First-principles data

Task: estimate the TM result for AlNaSe2(001) (C2/m) (11.3 Å slab).
Answer: E_vac − E_CBM 3.4 eV